Simulation summary

Compound & Space group & Case & Functional & Remark & E − E(FM start) [meV per Mn atom] \\
\hline
rhombohedral IrMn$_3$Hf$_2$ & No. 166 & up-up-down magnetic order & DFT (LDA) & doubtful: it includes the strain energy of another functional's geometry & 20.00 \\